Computed values

Mg2HfZr3N6 (No. 5); r²SCAN; volume of the unit cell: 276.5 Å³; number of formula units Z: 2
silicon dioxide (No. 15); BKS (force field) (remark: doubtful: it relaxed to a cell whose proportions differ from the given one's by over 8%); volume of the unit cell (24 atoms): 317.2 Å³; volume per atom: 13.22 Å³
Nb4TaC2N3 (No. 187); HSE06; volume of the unit cell (10 atoms): 109.2 Å³
Sn4SSe2Te (No. 10); PBEsol; volume of the unit cell: 215.0 Å³; number of formula units Z: 1; volume per atom: 26.88 Å³
La2FeAlO6 (R-3); PBE; volume of the unit cell (hexagonal axes): 343.4 Å³; number of atoms in the cell: 30
Sc3Co4Ge4 (No. 71); PBE; volume of the unit cell (Z = 2): 330.9 Å³
SnGe3 (No. 12); PET-OMat-S (machine-learned potential); volume of the unit cell: 432.4 Å³; number of formula units Z: 4
ZrICl (No. 12); HSE06+D3; volume of the unit cell (12 atoms): 328.9 Å³; volume per atom: 27.41 Å³
SeS3 (No. 4); r²SCAN+rVV10; volume of the unit cell: 430.1 Å³; number of formula units Z: 4
C4H5IN2O (No. 2); rVV10; volume of the unit cell (26 atoms): 304.4 Å³; volume per atom: 11.71 Å³
Rh2ZnIn2 (No. 127); PBEsol; volume of the unit cell (Z = 2): 169.4 Å³
GeSiC (No. 46); PBEsol; volume of the unit cell (Z = 4): 162.0 Å³; volume per atom: 13.50 Å³
La3IrSn3Ge2 (No. 189); PET-OMat-S (machine-learned potential); volume of the unit cell: 229.2 Å³; number of formula units Z: 1; volume per atom: 25.47 Å³
SrSc7In7SnF48 (No. 1); r²SCAN0; volume of the unit cell: 1022 Å³; number of atoms in the cell: 64
strontium tin oxide (No. 63); SevenNet-l3i5 (machine-learned potential); volume of the unit cell: 275.8 Å³; number of atoms in the cell: 20; volume per atom: 13.79 Å³
Ca4YScSe6 (No. 12); HSE06; volume of the unit cell: 584.4 Å³; number of atoms in the cell: 24; volume per atom: 24.35 Å³